Calculated properties

We ran r²SCAN+rVV10 on the monoclinic PbTi3O7(001)/cubic CaF2(111) interface and found that its interface separation energy is 1.13 J m⁻², its shortest nearest-neighbour distance across the interface is 2.02 Å and its interface dipole potential step ΔV is 0.89 eV.

When the cubic Pt(100)/rhombohedral CuGaO2(01-12) interface is calculated with r²SCAN+rVV10 (remark: this method failed a lab check: work of separation), the interface separation energy is 1.78 J m⁻².

When the cubic MgAl2O4(111)/orthorhombic SrCO3(001) interface is calculated with r²SCAN+rVV10, the interface separation energy is 2.07 J m⁻², the shortest nearest-neighbour distance across the interface is 1.80 Å and the interface dipole potential step ΔV is 0.97 eV.

We ran r²SCAN+rVV10 on F-43m CdSe(110) on Cmcm CaPtO3(110) and found that its interface separation energy is 1.08 J m⁻², its shortest nearest-neighbour distance across the interface is 2.12 Å and its interface dipole potential step ΔV is -0.51 eV.

We ran r²SCAN+rVV10 on the rhombohedral Sb2Te3(0001)/orthorhombic ZnAs(001) interface and found that its interface separation energy is 0.34 J m⁻², its shortest nearest-neighbour distance across the interface is 2.90 Å and its interface dipole potential step ΔV is -0.36 eV.

When Ta(110) on AlF3(11−20) (rhombohedral trifluoride structure) is calculated with r²SCAN+rVV10 (remark: this method failed a lab check: a work of adhesion's change between two substrates), the work of interfacial separation per unit area is 0.740 J m⁻², the work of adhesion (capped at twice the metal surface energy) is 0.742 J m⁻² and the θc is 138 deg.

We ran r²SCAN+rVV10 on the orthorhombic MoO3(100)/tetragonal Ba2ZrO4(001) interface and found that its interface separation energy is 0.581 J m⁻², its shortest nearest-neighbour distance across the interface is 2.69 Å and its interface dipole potential step ΔV is 3.06 eV.

When the Na(110)–ZrO2-terminated BaZrO3(001) (cubic perovskite structure) interface is calculated with r²SCAN+rVV10 (remark: this method failed a lab check: a work of adhesion's change between two substrates), the work of interfacial separation per unit area is 0.54 J m⁻², the work of adhesion (capped at twice the metal surface energy) is 0.53 J m⁻² and the θc is 0 deg.

When the V(110)–TiO2-terminated SrTiO3(001) (cubic perovskite structure) interface is calculated with r²SCAN+rVV10 (remark: this method failed a lab check: a work of adhesion's change between two substrates), the work of interfacial separation per unit area is 3.05 J m⁻², the work of adhesion (capped at twice the metal surface energy) is 3.05 J m⁻² and the θc is 88 deg.

When the tetragonal TaRu(111)/tetragonal PbTiO3(100) interface is calculated with r²SCAN+rVV10 (remark: this method failed a lab check: work of separation), the interface separation energy is 3.12 J m⁻².

When the rhombohedral Sb2Te3(0001)/cubic LaAlO3(110) interface is calculated with r²SCAN+rVV10, the interface separation energy is 0.38 J m⁻², the shortest nearest-neighbour distance across the interface is 3.21 Å and the interface dipole potential step ΔV is -0.07 eV.

When Pd(001) on Mo-ended SrMoO3(001) (cubic perovskite structure) is calculated with r²SCAN+rVV10, the work of interfacial separation per unit area is 2.29 J m⁻², the work of adhesion (capped at twice the metal surface energy) is 2.29 J m⁻², the θc is 85 deg and the interfacial separation is 2.16 Å.

We ran r²SCAN+rVV10 on Pm-3m HfRu(100) on Cmcm HfSi2(010) and found that its interface separation energy is 4.90 J m⁻², its shortest nearest-neighbour distance across the interface is 2.32 Å and its V_CPD is -1.44 eV.

When the tetragonal Ca4Sb2O(001)/cubic PbS(100) interface is calculated with r²SCAN+rVV10, the interface separation energy is 0.619 J m⁻², the shortest nearest-neighbour distance across the interface is 2.82 Å and the interface dipole potential step ΔV is -0.0257 eV.

We ran r²SCAN+rVV10 on the cubic Ta(111)/tetragonal BaMoO4(001) interface (remark: this method failed a lab check: work of separation) and found that its interface separation energy is 2.22 J m⁻².

We ran r²SCAN+rVV10 on the orthorhombic ZrSi(001)/orthorhombic CuTe(001) interface and found that its interface separation energy is 0.96 J m⁻², its shortest nearest-neighbour distance across the interface is 2.88 Å and its V_CPD is -1.11 eV.